DFT results

When marcasite-type RuSb$_2$ is calculated with r2SCANh, the volume of the unit cell (6 atoms) is 127.4 Å³. We ran r2SCAN+rVV10 on In$_3$CdAsSe$_4$ (space group C222$_1$) and found that its volume of the unit cell (36 atoms) is 1024 Å³. We ran PET-MAD-S 1.6 (machine-learned potential) on Al2Nb2C3 (space group C2/m) and found that its volume of the unit cell is 164.8 Å³, its number of formula units Z is 2 and its volume per atom is 11.77 Å³. When Ta$_2$Pb$_3$O$_8$ (space group R$\bar{3}$m) is calculated with PBEsol, the volume of the unit cell (hexagonal axes) is 623.3 Å³ and the number of atoms in the cell is 39. When alpha-PbO (space group P4/nmm) is calculated with rVV10, the volume of the unit cell is 83.12 Å³ and the number of atoms in the cell is 4. When ScSbSe$_3$ (space group P2$_1$/m) is calculated with PBEsol, the volume of the unit cell (Z = 2) is 265.1 Å³. When ZnSc2O4 (space group Fd-3m) is calculated with BLYP, the volume of the unit cell is 703.0 Å³ and the number of atoms in the cell is 56. We ran BEEF-vdW on CeRbS$_2$ (space group R$\bar{3}$m) and found that its volume of the unit cell (hexagonal axes, 12 atoms) is 367.4 Å³.